| compound | symmetry | method | calculated band-gap energy [eV] |
|---|---|---|---|
| SnGeF₄ | C222₁, orthorhombic | DD-r²SCANH with spin-orbit coupling | 6.0 |